Simulation summary

Calculations on tetragonal BaLuHO2 in P4/mmm, no. 123 with r2SCAN meta-GGA yield a conventional cell volume (5 atoms) of 77.25 Å³.
Calculations on rock-salt NaCl in Fm-3m with MACE-MPA-0 (machine-learned potential) yield a conventional cell volume of 186.5 Å³ and a number of atoms in the cell of 8.